type-B CoSi2/Si interface at a doping concentration of 3 × 10²⁰ cm⁻³ by VASP (PBE) => depth of the Fermi energy within the bands of the slab itself 0.00 eV, common logarithm of the p-contact specific contact resistance -8.97 Ω cm²
TiSe2S in P21/m by r2SCAN+rVV10 => V/N 20.6 Å³ per atom